Simulation summary

compound; space group; system; functional; remark; result
tetragonal CuAlSiSe4; I-4; -; r2SCAN; doubtful; orientationally averaged effective hole mass (harmonic average) 1.042 mₑ
monoclinic Sr2As2O2S3; C2/m; -; PBEsol; -; orientationally averaged effective hole mass (harmonic average) 0.370 mₑ
hexagonal lithium iodate (LiIO3); P63; -1% uniaxial strain parallel to [0001]; LDA; -; "orientationally averaged effective hole mass (harmonic average) 5.641 mₑ; strain energy 0.244 meV atom⁻¹; uniaxial stress (tension positive) -0.628 GPa"
rhombohedral Zr2Pt2GePb; R3m; -; HLE17; -; orientationally averaged effective hole mass (harmonic average) 0.421 mₑ
SnHg3S4; P-43m; -; rSCAN; -; orientationally averaged effective hole mass (harmonic average) 0.906 mₑ
rhombohedral Ba2InGa3O8; R-3m; -; PBEsol; -; "orientationally averaged effective hole mass (harmonic average) 2.811 mₑ; G_VRH 22.69 GPa; E_VRH 64.26 GPa; ν (Hill average) 0.416; isotropic aggregate VP 5.065 km/s; vt (polycrystal) 1.917 km/s"
ZrPtSn2S8; C2/m; -; PBEsol; doubtful; orientationally averaged effective hole mass (harmonic average) 0.903 mₑ
triclinic GaBrI2; P-1; -; rVV10; doubtful; orientationally averaged effective hole mass (harmonic average) 0.963 mₑ
tetragonal MgLi2SnS4; I-42m; -; PBEsol+D3; doubtful; orientationally averaged effective hole mass (harmonic average) 0.705 mₑ
trigonal bismuth selenide bromide (BiSeBr); P3m1; 2D sheet, 2-layer; r²SCAN+D3(BJ); -; orientationally averaged effective hole mass (harmonic average) 1.254 mₑ